Within r²SCAN+rVV10, Ge8Sb40Se52 glass (remark: a learned potential made the glass; this method failed its lab check; its conductivities tend to be low) is found to have a Allen-Feldman thermal conductivity at 300 K of 0.155 W/(m K) and a thermal diffusivity at 300 K of 0.119 mm²/s.